First-principles data

| formula | symmetry | functional | result |
|---|---|---|---|
| Rb3KThSe4 | P1, triclinic | HSE06 | cell volume V 718.9 Å³; number of formula units Z 2; volume per atom 39.94 Å³ |
| CuMn7O12 | Imm2, orthorhombic | r2SCAN | unit cell volume (Z = 2) 385.6 Å³ |
| Tl2ScGaCl6 | R-3 | r2SCAN+rVV10 | conventional cell volume (hexagonal axes) 835.2 Å³; number of formula units Z 3; volume per atom 27.84 Å³ |
| GdYO2Se | P3m1, trigonal | r2SCAN | unit cell volume (Z = 1) 88.35 Å³; volume per atom 17.67 Å³ |
| Cd2GeS4 | I-42m, tetragonal | MACE-MPA-0 (machine-learned potential) | unit cell volume (14 atoms) 365.4 Å³ |
| rubidium dichloroiodide | P63/mmc, hexagonal | r2SCAN | conventional cell volume 375.6 Å³; number of atoms in the cell 8; volume per atom 46.95 Å³ |
| RbLaBi | I4/mmm, tetragonal | PBE | volume of the unit cell 534.4 Å³; number of formula units Z 4; volume per atom 44.53 Å³ |
| YInAlGaO6 | R3 | PBEsol | volume of the conventional unit cell (hexagonal axes, Z = 3) 335.0 Å³ |
| LiCuZrS3 | P21/m, monoclinic | r2SCAN+rVV10 | volume of the unit cell 216.1 Å³; number of atoms in the cell 12; volume per atom 18.01 Å³ |
| TiWRuAl | F-43m, cubic | r2SCAN | unit cell volume 239.6 Å³; number of atoms in the cell 16 |
| Sr5Sc12TeSe24 | P1, triclinic | HSEsol | cell volume 1123 Å³; number of formula units Z 1 |
| ordered Mo0.5W0.5O3 | P4mm, tetragonal | PBE | unit-cell volume (8 atoms) 115.9 Å³; volume per atom 14.49 Å³ |